DFT results

Compound; Space group; Functional; Conventional cell volume (8 atoms) [Å³]
ZrTaAs₂; P6̄m2, no. 187; PET-OMat-S (machine-learned potential); 155.2